First-principles data

At the PET-OMat-S (machine-learned potential) level, monoclinic BaSr3Hg4In4 [Pm, no. 6] shows a formation energy per atom of -0.48 eV per atom.
At the r2SCAN+U+rVV10 level, monoclinic K3MoCl6 [P21/c, no. 14] shows a mean Bader basin volume V_Bader of K of 21.0 Å^3, a mean Bader basin volume V_Bader of Mo of 14.0 Å^3 and a mean Bader basin volume V_Bader of Cl of 31.6 Å^3.
At the r2SCAN meta-GGA level, orthorhombic MnPd5In2 [Fmmm, no. 69] shows a shear modulus of elasticity of 44.0 GPa, a modulus of elasticity in tension of 120 GPa, a lateral contraction ratio ν of 0.36, a mass density of 10.5 g/cm^3, a bulk modulus (K) of 145 GPa and a universal anisotropy factor A_U of 2.7.
At the PET-OMat-S (machine-learned potential) level, monoclinic Ca2CoNi2 [C2/m, no. 12] (remark: not the ground state) shows a formation energy per atom of -0.05 eV per atom.
According to r2SCAN meta-GGA, L21 Pd2ZrIn has an elastic constant C11 of 174 GPa, an elastic constant C12 of 141 GPa and an elastic constant C44 of 58.9 GPa.
According to r2SCAN+rVV10, tetragonal Ba2Pd3AuSb4 [P-4m2, no. 115] has a R at λ = 450 nm of 37 %, a R at λ = 550 nm of 37 %, a R at λ = 633 nm of 47 % and a R at λ = 650 nm of 48 %.
According to r2SCAN meta-GGA, orthorhombic HfZrCu [Cmcm, no. 63] has a ħω_p of 3.52 eV, an rms band velocity at the Fermi level of 4.28 ×10⁵ m/s, a ρλ of 18.5 ×10⁻¹⁶ Ω m², a smallest principal plasma frequency of 3.14 eV, a largest principal plasma frequency of 3.90 eV and an electrical resistivity times electron mean free path (ρ·λ) for transport along the best axis of 15.0 ×10⁻¹⁶ Ω m².
According to r2SCAN+rVV10, KTi3Bi5 [P6/mmm] has a C_abs/V of a small sphere in water (400–700 nm) of 15 μm²/μm³ and a C_abs/V of a small sphere in water (700–1350 nm) of 6.9 μm²/μm³.
At the r2SCAN meta-GGA level, rhombohedral Ca2ZrSnO6 [R3, no. 146] shows a hole effective mass m_h* in the (001) plane of 5.3 m0 and a c-axis hole mass m_h,c of 7.5 m0.
At the r2SCAN meta-GGA level, orthorhombic LaZnGe [Imma, no. 74] shows an atomic volume of 23.3 Å³/atom.
According to r2SCAN meta-GGA, cubic Sr3Rh4Sn4 [I-43m, no. 217] has a mean Bader effective charge Q_B of Sr of 1.37 e, a mean Bader effective charge Q_B of Rh of -0.91 e and a mean Bader effective charge Q_B of Sn of -0.12 e.
According to r2SCAN meta-GGA, W2Cr [I4/mmm] has a V_zz at the W nucleus of 0.05 ×10²¹ V/m², an asymmetry parameter of the electric field gradient at W of 0.00, a V_zz at the Cr nucleus of -0.17 ×10²¹ V/m², an asymmetry parameter of the electric field gradient at Cr of 0.00, a magnitude of C_Q(Cr) of 0.634 MHz and a frequency of the uppermost Cr NQR line of 0.317 MHz.
At the r2SCAN meta-GGA level, rhombohedral V2Ru3Ge2 [R3m, no. 160] shows an energy above the convex hull of 12 meV atom⁻¹, a cohesive energy of 5.55 eV per atom and a mass density of 9.03 g/cm^3.
According to r2SCAN meta-GGA, cubic Na3PS4 (remark: has imaginary modes) has a phonon ω_min (imaginary modes negative) of -54 cm^-1, a maximum phonon frequency of 558 cm^-1 and a highest long-wavelength LO phonon frequency ω_LO of 557 cm^-1.
According to AM05, monoclinic Ag2CaCl4 [C2/m, no. 12] has an average high-frequency dielectric constant of 3.494 and an isotropically averaged refractive index n(λ → ∞) of 1.869.
At the r2SCAN meta-GGA level, the (111) surface of K2RuSnH6 [Fm-3m] shows a surface IP of 3.08 eV.
At the r2SCAN meta-GGA level, monoclinic BaSc2O4 [C2/c, no. 15] shows a formation energy per atom of -3.60 eV per atom.
According to PET-OMat-S (machine-learned potential), B8 AlAs (+2% uniaxial strain along [0001], other dimensions held) has a lowest Γ-point phonon frequency excluding acoustic modes (imaginary reported as negative) of 133.5 cm^-1.
According to r2SCAN+rVV10, tetragonal CuIn4AlSe8 [P-42m, no. 111] has an ab-plane effective electron mass of 0.14 m0 and an effective electron mass in the c direction of 0.20 m0.
At the r2SCAN meta-GGA level, La12Ni6Te [Im-3] shows a nearest-neighbour Ni–Ni distance of 2.55 Å, a La–Ni nearest-neighbor distance of 2.74 Å and a La–Te nearest-neighbor distance of 3.75 Å.
According to DFT (PBEsol), tetragonal Ti4MoCo5 [P4/mmm, no. 123] has a formation energy per atom of -0.29 eV per atom.
At the a learned potential level, a-Al2O3-SiO2-Y2O3 (40 mol% SiO2 and 14.4 mol% Y2O3, balance Al2O3) shows a ρ of 3.223 g/cm^3, a number density of 79.108 atoms/nm³ and a mean cationic coordination number of 4.671.
At the r2SCAN meta-GGA level, SrAu3Sn2 [C2/m] shows a ħω_p of 4.07 eV, an rms band velocity at the Fermi level of 6.87 ×10⁵ m/s, a ρλ of 21.8 ×10⁻¹⁶ Ω m², a smallest principal plasma frequency of 3.35 eV, a largest principal plasma frequency of 4.42 eV and an electrical resistivity times electron mean free path (ρ·λ) for transport along the best axis of 19.1 ×10⁻¹⁶ Ω m².
According to HISS+SOC, tetragonal Ca4BiS2I [I4/mmm, no. 139] has a calculated energy band gap of 1.53 eV.
At the r2SCAN meta-GGA level, MgZnGe2O6 [C2/c] (at 300 K) shows a cubic-to-harmonic force ratio in percent at classical thermal displacements of 15, a 100 × τ_4ph⁻¹/τ_total⁻¹ for heat-carrying modes of 10 and a Wigner coherence term as a percentage of total κ_L of 8.
At the r2SCAN meta-GGA level, orthorhombic Sr6Si5N2 [Pmmn, no. 59] shows a ħω_p of 1.87 eV, an rms band velocity at the Fermi level of 5.03 ×10⁵ m/s, a ρλ of 73.4 ×10⁻¹⁶ Ω m², a smallest principal plasma frequency of 0.43 eV, a largest principal plasma frequency of 3.13 eV and an electrical resistivity times electron mean free path (ρ·λ) for transport along the best axis of 27.0 ×10⁻¹⁶ Ω m².
According to r2SCAN meta-GGA, wolframite-type MgMoO4 (-3.6% biaxial strain in the (001) plane, other dimensions held) has an E_strain of 31.29 meV atom⁻¹ and a direction-averaged in-plane stress σ_ip (positive for tension) of -14.06 GPa.
According to r2SCAN + spin-orbit coupling, holes in CaZn3(CO3)4 [R32] has a thermoelectric power at 600 K and a carrier density of 1e+18 cm⁻³ of 762 μV K⁻¹, a thermoelectric power at 600 K and a carrier density of 1e+19 cm⁻³ of 564 μV K⁻¹, a thermoelectric power at 600 K and a carrier density of 1e+20 cm⁻³ of 367 μV K⁻¹ and a thermoelectric power at 600 K and a carrier density of 1e+21 cm⁻³ of 179 μV K⁻¹.
According to vdW-DF-cx, a neutral copper-site vacancy (site 3 of 3) in orthorhombic RuCu3Al8 [C222, no. 21] (36-atom cell, from the pure elements) (remark: doubtful: it includes the strain energy of another functional's geometry) has a defect formation energy of 1.22 eV.
At the r2SCAN meta-GGA level, trirutile ZnSb2O6 shows a mean Bader effective charge Q_B of Zn of 1.44 e, a mean Bader effective charge Q_B of Sb of 3.11 e and a mean Bader effective charge Q_B of O of -1.28 e.
At the r2SCAN meta-GGA level, monoclinic CsYSiO4 [P21/m, no. 11] shows a V_zz at the Cs nucleus of 10.1 ×10²¹ V/m², an asymmetry parameter of the electric field gradient at Cs of 0.90, a magnitude of C_Q(Cs) of 0.839 MHz, a frequency of the uppermost Cs NQR line of 0.164 MHz, a V_zz at the Y nucleus of 7.01 ×10²¹ V/m² and an asymmetry parameter of the electric field gradient at Y of 0.57.
At the r2SCAN+rVV10 level, orthorhombic Ge2AsTe3 [Immm, no. 71] shows a Ge-4s N(E_F) per eV per Ge atom of 0.031, a Ge-4p N(E_F) per eV per Ge atom of 0.51, an As-4s N(E_F) per eV per As atom of 0.015, an As-4p N(E_F) per eV per As atom of 0.93, a Te-5s N(E_F) per eV per Te atom of 0.052 and a Te-5p N(E_F) per eV per Te atom of 0.17.